DFT results

| compound | method | remark | result |
|---|---|---|---|
| amorphous Si27.1Ca12.8O46.3N13.8 | r2SCAN+rVV10 | a learned potential made the glass | ⟨Z*⟩ of Ca 2.38 e; ⟨Z*⟩ of N -2.15 e; ⟨Z*⟩ of O -1.83 e; ⟨Z*⟩ of Si 3.10 e |
| amorphous aluminum lutetium titanium oxide (Al0.56Lu0.33Ti0.11O1.555) | r2SCAN+rVV10 | a learned potential made the glass | ⟨Z*⟩ of Al 2.81 e; ⟨Z*⟩ of Lu 3.57 e; ⟨Z*⟩ of O -2.08 e; ⟨Z*⟩ of Ti 4.27 e |
| amorphous niobium titanium tungsten silicon oxide (Nb0.62Ti0.2W0.11Si0.07O2.42) | r2SCAN+rVV10 | a learned potential made the glass; the cells have voids | ⟨Z*⟩ of Nb 6.11 e; ⟨Z*⟩ of O -2.35 e; ⟨Z*⟩ of Si 4.16 e; ⟨Z*⟩ of Ti 5.06 e; ⟨Z*⟩ of W 5.79 e |
| amorphous tantalum aluminum zirconium oxide (Ta0.74Al0.16Zr0.1O2.29) | r2SCAN+rVV10 | a learned potential made the glass | ⟨Z*⟩ of Al 3.31 e; ⟨Z*⟩ of O -2.39 e; ⟨Z*⟩ of Ta 5.97 e; ⟨Z*⟩ of Zr 5.31 e |
| amorphous titanium zirconium magnesium oxide (Ti0.6Zr0.28Mg0.12O1.88) | r2SCAN+rVV10 | a learned potential made the glass | ⟨Z*⟩ of Mg 2.32 e; ⟨Z*⟩ of O -2.54 e; ⟨Z*⟩ of Ti 5.07 e; ⟨Z*⟩ of Zr 5.38 e |
| amorphous Sn-Ge-Ga-O (cation ratio Sn:Ge:Ga = 79:16:5) | r2SCAN+rVV10 | a learned potential made the glass | ⟨Z*⟩ of Ga 3.03 e; ⟨Z*⟩ of Ge 3.66 e; ⟨Z*⟩ of O -2.03 e; ⟨Z*⟩ of Sn 4.13 e |
| amorphous Al25.9Si15.9O33.2N25 | r2SCAN+rVV10 | a learned potential made the glass | ⟨Z*⟩ of Al 2.73 e; ⟨Z*⟩ of N -2.25 e; ⟨Z*⟩ of O -1.93 e; ⟨Z*⟩ of Si 3.11 e |
| amorphous Zr49Si35Hf16 oxide | r2SCAN+rVV10 | a learned potential made the glass | ⟨Z*⟩ of Hf 4.81 e; ⟨Z*⟩ of O -2.22 e; ⟨Z*⟩ of Si 3.59 e; ⟨Z*⟩ of Zr 4.93 e |
| amorphous silicon boron oxide (Si0.62B0.38O1.81) | r2SCAN+rVV10 | a learned potential made the glass | ⟨Z*⟩ of B 2.25 e; ⟨Z*⟩ of O -1.57 e; ⟨Z*⟩ of Si 3.21 e |
| amorphous Ge19In11Se70 | r2SCAN+rVV10 | a learned potential made the glass | ⟨Z*⟩ of Ge 2.46 e; ⟨Z*⟩ of In 2.80 e; ⟨Z*⟩ of Se -1.11 e |
| amorphous Si26.1Mg15.3O41N17.6 | r2SCAN+rVV10 | a learned potential made the glass | ⟨Z*⟩ of Mg 2.07 e; ⟨Z*⟩ of N -2.15 e; ⟨Z*⟩ of O -1.82 e; ⟨Z*⟩ of Si 3.08 e |
| amorphous lanthanum hafnium zirconium scandium oxide (La0.49Hf0.23Zr0.16Sc0.12O1.695) | r2SCAN+rVV10 | a learned potential made the glass | ⟨Z*⟩ of Hf 4.81 e; ⟨Z*⟩ of La 4.18 e; ⟨Z*⟩ of O -2.58 e; ⟨Z*⟩ of Sc 3.69 e; ⟨Z*⟩ of Zr 4.87 e |
| amorphous B61Si23Y16 oxide | r2SCAN+rVV10 | a learned potential made the glass | ⟨Z*⟩ of B 2.30 e; ⟨Z*⟩ of O -1.69 e; ⟨Z*⟩ of Si 3.29 e; ⟨Z*⟩ of Y 3.60 e |
| amorphous aluminum silicon potassium oxide (Al0.57Si0.23K0.2O1.415) | r2SCAN+rVV10 | a learned potential made the glass; the cells have voids | ⟨Z*⟩ of Al 2.56 e; ⟨Z*⟩ of K 1.19 e; ⟨Z*⟩ of O -1.68 e; ⟨Z*⟩ of Si 2.98 e |
| amorphous Si45H40N15 at 2.065 g/cm³ | r2SCAN+rVV10 | a learned potential made the glass | ⟨Z*⟩ of H -0.51 e; ⟨Z*⟩ of N -2.74 e; ⟨Z*⟩ of Si 1.37 e |
| amorphous Te20.9O66.9W5.7Na4.2Nb2.4 | r2SCAN+rVV10 | a learned potential made the glass | ⟨Z*⟩ of Na 1.22 e; ⟨Z*⟩ of Nb 6.07 e; ⟨Z*⟩ of O -2.14 e; ⟨Z*⟩ of Te 4.35 e; ⟨Z*⟩ of W 5.65 e |
| amorphous silicon boron calcium lanthanum oxide (Si0.52B0.3Ca0.1La0.08O1.71) | r2SCAN+rVV10 | a learned potential made the glass | ⟨Z*⟩ of B 2.19 e; ⟨Z*⟩ of Ca 2.34 e; ⟨Z*⟩ of La 3.76 e; ⟨Z*⟩ of O -1.68 e; ⟨Z*⟩ of Si 3.25 e |
| amorphous silicon potassium sodium oxide (Si0.54K0.3Na0.16O1.31) | r2SCAN+rVV10 | a learned potential made the glass; the cells have voids | ⟨Z*⟩ of K 1.16 e; ⟨Z*⟩ of Na 1.04 e; ⟨Z*⟩ of O -1.61 e; ⟨Z*⟩ of Si 2.94 e |
| amorphous hafnium lanthanum tantalum oxide (Hf0.55La0.36Ta0.09O1.865) | r2SCAN+rVV10 | a learned potential made the glass | ⟨Z*⟩ of Hf 4.87 e; ⟨Z*⟩ of La 4.27 e; ⟨Z*⟩ of O -2.54 e; ⟨Z*⟩ of Ta 5.81 e |
| an amorphous solid of 61.0% B2O3, 30.0% BaO, 9.0% Al2O3 by moles | r2SCAN+rVV10 | a learned potential made the glass | ⟨Z*⟩ of Al 2.76 e; ⟨Z*⟩ of B 2.18 e; ⟨Z*⟩ of Ba 2.62 e; ⟨Z*⟩ of O -1.65 e |
| amorphous Si34B1.8O51.4N12.8 | r2SCAN+rVV10 | a learned potential made the glass; the cells have voids | ⟨Z*⟩ of B 2.02 e; ⟨Z*⟩ of N -1.93 e; ⟨Z*⟩ of O -1.67 e; ⟨Z*⟩ of Si 3.14 e |